{"compound": "rhombohedral Cl8HgRb3Tl3", "space_group": "R-3m", "method": "r2SCAN+rVV10", "theoretical E_gap [eV]": 3.06}
{"compound": "monoclinic In8O19Ra8", "space_group": "Cm", "method": "HSE06 hybrid DFT", "theoretical SOC-corrected band gap [eV]": 2.10, "D_calc [g/cm^3]": 7.99, "E_hull (compound itself excluded from the hull) [meV/atom]": 18}
{"compound": "monoclinic Br6MgPa", "space_group": "C2/m", "method": "r2SCAN+rVV10", "magnetization M [μB per atom]": 0.12}
{"compound": "monoclinic Ba3P4Zn2", "space_group": "C2/m", "method": "r2SCAN+rVV10", "rms atomic displacement of barium per Cartesian direction at 298 K [Å]": 0.098, "rms atomic displacement of zinc per Cartesian direction at 298 K [Å]": 0.102, "rms atomic displacement of phosphorus per Cartesian direction at 298 K [Å]": 0.097}
{"compound": "tetragonal AgAs4Cu3Sr2", "space_group": "P-4m2", "method": "r2SCAN meta-GGA", "bulk elastic modulus [GPa]": 79}
{"compound": "orthorhombic Ga3Pt4Y2", "space_group": "Cmce", "method": "r2SCAN meta-GGA", "shortest Pt–Ga bond length [Å]": 2.52, "shortest Y–Pt bond length [Å]": 3.01}
{"compound": "orthorhombic CoPt5Rh2", "space_group": "Fmmm", "method": "r2SCAN meta-GGA", "EFG Vzz (Co) [×10²¹ V/m²]": -1.79, "quadrupole asymmetry parameter for cobalt": 0.72, "magnitude of the Co quadrupole coupling constant [MHz]": 18.2, "highest Co NQR frequency [MHz]": 3.69, "EFG Vzz (Rh) [×10²¹ V/m²]": 1.01}
{"compound": "monoclinic Ba8O2Pt", "space_group": "C2/m", "method": "r2SCAN+rVV10", "(ρλ)_max (worst transport axis) [×10⁻¹⁶ Ω m²]": 87.8, "degree of transport spin polarisation [%]": -27}